Computed values

SrZnAl in Pnma, No. 62
functional: r²SCAN
convex hull distance ΔE_hull: 20 meV per atom
E_coh: 2.55 eV per atom
DOS at the Fermi level: 0.59 per eV per atom
γ_bare: 4.20 mJ/(mol K²)
mass per unit volume: 4.11 g/cm^3

MoIr3 in P63/mmc, No. 194
functional: PBEsol+DMFT
Sommerfeld coefficient: 6.060 mJ/(mol K²)

Sc3Ni2Zn in P4/mmm, No. 123, biaxially strained by +2.4% in the (100) plane
functional: PBEsol+DMFT
Sommerfeld coefficient: 10.602 mJ/(mol K²)

FrLuMo2O8 in P-3m1
functional: r2SCAN+U
C_V,m at 50 K: 80 J/(mol K)
C_V,m at 100 K: 139 J/(mol K)
C_V,m at 200 K: 200 J/(mol K)
C_V,m at 298 K: 232 J/(mol K)
C_V,m at 600 K: 274 J/(mol K)
C_V,m at 1000 K: 289 J/(mol K)

Ni7Sb in Fm-3m, No. 225
functional: PBEsol+DMFT
Sommerfeld coefficient: 88.88 mJ/(mol K²)

melt-quenched amorphous Si0.64C0.26N0.1 (density 2.417 g/cm³)
functional: r2SCAN+rVV10
remark: a learned potential made the glass
phonon entropy at 300 K: 1.67 k_B per atom
E_ZPE: 86.4 meV per atom

HfPd8Al2 in Immm, No. 71
functional: r²SCAN
convex hull distance ΔE_hull: 55 meV per atom
E_coh: 4.95 eV per atom
DOS at the Fermi level: 0.33 per eV per atom
γ_bare: 8.7 mJ/(mol K²)
mass per unit volume: 10.62 g/cm^3
formation energy E_f calculated with spin–orbit coupling (SOC): -0.732 eV per atom

mercury difluoride (HgF2) in Fm-3m, No. 225
functional: r²SCAN
C_V,m at 50 K: 22.8 J/(mol K)
C_V,m at 100 K: 44.1 J/(mol K)
C_V,m at 200 K: 63.0 J/(mol K)
C_V,m at 298 K: 69.0 J/(mol K)
C_V,m at 600 K: 73.2 J/(mol K)
C_V,m at 1000 K: 74.4 J/(mol K)

ZnGaAl2 in P4/mmm, No. 123
functional: r²SCAN
convex hull distance ΔE_hull: 71 meV per atom
E_coh: 2.80 eV per atom
DOS at the Fermi level: 0.34 per eV per atom
γ_bare: 3.20 mJ/(mol K²)
mass per unit volume: 4.95 g/cm^3

Nb3Rh2As2 in P21/m, No. 11
functional: PET-MAD, harmonic, on a structure that the potential relaxed and DFT didn't
upper-to-lower edge frequency ratio of the lowest phonon band gap (machine-learning potential, 1 if no gap): 1.04
vibrational zero-point energy calculated with a machine learning force field: 32.2 meV per atom
vibrational entropy at 298 K by a learned potential: 226.1 J/(mol K)

BaYAg2 in P4/mmm, No. 123
functional: r²SCAN
convex hull distance ΔE_hull: 49 meV per atom
E_coh: 3.22 eV per atom
DOS at the Fermi level: 0.91 per eV per atom
γ_bare: 8.60 mJ/(mol K²)
mass per unit volume: 6.48 g/cm^3

amorphous Ta90Ti10 oxide
functional: r2SCAN+rVV10
remark: a learned potential made the glass
phonon entropy at 300 K: 2.43 k_B per atom
E_ZPE: 72.0 meV per atom

Co5Al in Cmmm, No. 65
functional: PBEsol+DMFT
Sommerfeld coefficient: 74.04 mJ/(mol K²)

LaIr2As2 in P4/nmm, No. 129
functional: r²SCAN
C_V,m at 50 K: 45.5 J/(mol K)
C_V,m at 100 K: 87.5 J/(mol K)
C_V,m at 200 K: 112.5 J/(mol K)
C_V,m at 298 K: 119.0 J/(mol K)
C_V,m at 600 K: 123.0 J/(mol K)
C_V,m at 1000 K: 124.0 J/(mol K)

Zr2TiCN2 in P3m1, No. 156
functional: PBEsol+DMFT
Sommerfeld coefficient: 4.992 mJ/(mol K²)

V2FeCoIr2Al2 in P-4m2, No. 115
functional: r²SCAN
convex hull distance ΔE_hull: 43 meV per atom
E_coh: 5.64 eV per atom
DOS at the Fermi level: 0.52 per eV per atom
γ_bare: 9.76 mJ/(mol K²)
mass per unit volume: 10.45 g/cm^3
formation energy E_f calculated with spin–orbit coupling (SOC): -0.610 eV per atom

MgMn4S8 in R-3m
functional: r²SCAN
convex hull distance ΔE_hull: 32 meV per atom
E_coh: 3.88 eV per atom
DOS at the Fermi level: 0.23 per eV per atom
γ_bare: 6.9 mJ/(mol K²)
mass per unit volume: 3.32 g/cm^3

Co2RhIrSe8 in P2/m, No. 10
functional: r²SCAN
convex hull distance ΔE_hull: 26 meV per atom
E_coh: 3.89 eV per atom
DOS at the Fermi level: 0.29 per eV per atom
γ_bare: 8.4 mJ/(mol K²)
mass per unit volume: 7.80 g/cm^3
formation energy E_f calculated with spin–orbit coupling (SOC): -0.372 eV per atom

La2RhAs2 in P63/mmc, No. 194
functional: r2SCAN+rVV10
convex hull distance ΔE_hull: 50 meV per atom
E_coh: 5.53 eV per atom
DOS at the Fermi level: 0.68 per eV per atom
γ_bare: 7.95 mJ/(mol K²)
mass per unit volume: 7.11 g/cm^3

Ta2NbN3 in P-62c, No. 190
functional: PBEsol+DMFT
Sommerfeld coefficient: 1.356 mJ/(mol K²)

AgGe2SbTe4 in Fmm2, No. 42
functional: r2SCAN+rVV10
convex hull distance ΔE_hull: 40 meV per atom
E_coh: 3.06 eV per atom
DOS at the Fermi level: 0.008 per eV per atom
γ_bare: 0.144 mJ/(mol K²)
mass per unit volume: 6.63 g/cm^3
formation energy E_f calculated with spin–orbit coupling (SOC): -0.044 eV per atom

Sr2Pt4SbAs3 in P-4m2, No. 115
functional: r²SCAN
convex hull distance ΔE_hull: 103 meV per atom
E_coh: 4.55 eV per atom
DOS at the Fermi level: 0.52 per eV per atom
γ_bare: 12.2 mJ/(mol K²)
mass per unit volume: 10.35 g/cm^3
formation energy E_f calculated with spin–orbit coupling (SOC): -0.779 eV per atom

Ti3VFe4 in P4/mmm, No. 123
functional: r²SCAN
convex hull distance ΔE_hull: 20 meV per atom
E_coh: 4.86 eV per atom
DOS at the Fermi level: 0.55 per eV per atom
γ_bare: 10.48 mJ/(mol K²)
mass per unit volume: 6.52 g/cm^3

melt-quenched amorphous Ta2O5-ZrO2-Al2O3 (41.3 mol% ZrO2 and 7.9 mol% Al2O3, balance Ta2O5)
functional: r2SCAN+rVV10
remark: a learned potential made the glass
phonon entropy at 300 K: 2.35 k_B per atom
E_ZPE: 72.6 meV per atom